Calculated properties

CuMg5O6 [C2], temperature: 300; Boltzmann equation in PET-OMat, on a structure that the potential relaxed and DFT didn't; mode-averaged relative phonon linewidth ⟨Γ/ω⟩ (MLFF + BTE, 300 K) 1.28 %; coherence fraction κ_C/κ_L at 300 K (MLIP, BTE) 14.18 %; relative contribution of four-phonon processes to the scattering of heat-carrying modes at 300 K, from the Boltzmann transport equation with a machine-learned potential 8.1 %; phonon mean free path at which the normalized cumulative κ_L reaches 0.5 (BTE with an MLFF, T = 300 K) 8.1 nm
orthorhombic CoMnSi [#62], double counting: fixed, bands: pbesol, kelvin: 600; PBEsol+DMFT at 600 K with a fixed double counting, paramagnetic; PM-state E_gap (DMFT) 0.0 eV; DMFT persistent local moment 2.95 Bohr magnetons; DMFT instantaneous local magnetic moment 3.23 Bohr magnetons
non-crystalline La0.5Bi0.39Hf0.11O1.55; r2SCAN+rVV10 (remark: a learned potential made the glass); electronic dielectric constant ε_el 4.72; ε_s 25.8
amorphous Sb27Ge20Se53; r2SCAN with HSE06's shift (remark: a learned potential made the glass); RI at 1550 nm 3.334
monoclinic Al2Sr3Ge4 [#12]; r2SCAN with spin–orbit coupling (remark: The undoped crystal's own electrons and holes change the coefficient by 10 μV/K or more up to 10¹⁹ per cm³ at 300 K, up to 10²⁰ at 600 K and up to 10²⁰ at 900 K, and the second set's often at heavier doping and lower temperature too. Those values, of which some even have their sign reversed, hang on the overlap, and on giving electrons and holes the same relaxation time. r2SCAN can close a real gap. HSE06 gives these bands no gap); S (undoped, highest-σ direction, 300 K) 1 μV/K; S (undoped, highest-σ direction, 600 K) -42 μV/K; S (undoped, highest-σ direction, 900 K) -74 μV/K; intrinsic S at T = 300 K along the principal axis with the second-largest σ 28 μV/K; intrinsic S at T = 600 K along the principal axis with the second-largest σ 64 μV/K; intrinsic S at T = 900 K along the principal axis with the second-largest σ 79 μV/K
tetragonal In6IrBa [#123]; r²SCAN; formation enthalpy -0.4 eV atom⁻¹
NaTi5Se8 [C2/m]; r²SCAN; formation enthalpy -1.4 eV atom⁻¹
La5Sb2NSe [P4/mmm]; r2SCAN+rVV10; n(La 5d) per atom summed over filled states 2.0; occupied La 5d band centre relative to E_F -2.26 eV; n(La 4f) per atom summed over filled states 0.2; occupied La 4f band centre relative to E_F -2.07 eV; n(Sb 5s) per atom summed over filled states 1.5; occupied Sb 5s band centre relative to E_F -9.41 eV
CsGdNb6Cl18 [R3]; r2SCAN+rVV10; energy above hull (E_hull) 0.0 meV per atom; cohesive energy per atom 4.53 eV atom⁻¹; density 3.82 g/cm3
cubic Hg4SrF12 [#204]; r²SCAN; Hg–F nearest-neighbor distance 2.21 Å; Sr–F nearest-neighbor distance 2.72 Å
Ca5Rh2Bi [I4/mcm]; r²SCAN; magnetic moment per atom 0.0 μB per atom
hexagonal Al2GaC [#194]; r²SCAN; modulus of elasticity in shear 57 GPa; E 147 GPa
orthorhombic VRbCl5 [#44]; r2SCAN+U+rVV10; magnetic moment per atom 0.1 μB per atom
brookite titanium dioxide [#61], native O interstitial (O_i); r2SCAN with HSE06 band edges (remark: further charges may be stable); number of unpaired electrons (q = +4) 0.00; number of unpaired electrons (q = +3) 1; number of unpaired electrons (q = +2) 0.00; number of unpaired electrons (q = 0) 0.00; number of unpaired electrons (q = -2) 0.00
cubic WCoBa2O6 [#225], for T = 300 K; r2SCAN+U; percentage ratio of third-order to harmonic forces under classical thermal sampling 16; percentage share of four-phonon interactions in the scattering of heat-conducting phonons 7; tunnelling contribution as a percentage of thermal conductivity 5
monoclinic Zr2SrF10 [#15]; r2SCAN with spin–orbit coupling; energy separation of the spin-split valence bands 0.00 meV; valence-band spin-splitting constant 0.00 eV Å; CB spin splitting 0.00 meV; k-linear conduction-band spin-splitting coefficient 0.00 eV Å
permingeatite (Cu3SbSe4), p-type transport; HSE06 with spin–orbit coupling; peak τ-scaled power factor σS²/τ at 600 K under the constraint abs(S) ≥ 100 μV K⁻¹ 26 ×10¹⁰ W/(m K² s)
matlockite-type BaFCl [#129], +2.4% [001]/[110] shear strain; vdW-DF-cx; total energy per atom referenced to zero strain 0.763 meV per atom; τ_shear 0.447 GPa
orthorhombic AgTlTe [#62], (101) slab; r2SCAN+rVV10; surface energy 0.4 J/m^2
trigonal AgLaSeSO8 [#156]; evGW@r2SCAN; calculated E_g^dir 7.230 eV
SrMgGe [Pnma]; r²SCAN; density 3.96 g/cm3; decomposition energy (negative if stable) 11 meV per atom; cohesive energy per atom 3.09 eV atom⁻¹
rhombohedral Y8GeSe3S3 [#166]; r²SCAN; bulk modulus K 78 GPa
Li2DyIO6 [R-3]; r²SCAN; formation enthalpy -1.9 eV atom⁻¹
BaLaPd2Sb2 [P-3m1]; r2SCAN+rVV10; avg. Bader vol. (Ba) 27.9 Å^3; avg. Bader vol. (La) 22.5 Å^3; avg. Bader vol. (Pd) 25.2 Å^3; avg. Bader vol. (Sb) 32.0 Å^3